Simulation summary

Crystal; Symmetry; Method; G-modulus [GPa]; E [GPa]; Poisson's ratio; Mass density [g/cm^3]; Bulk modulus −V(∂P/∂V) [GPa]; A_U
Mn3TiO6; P1; r2SCAN+U; 63.3; 165; 0.30; 4.69; 130; 1.0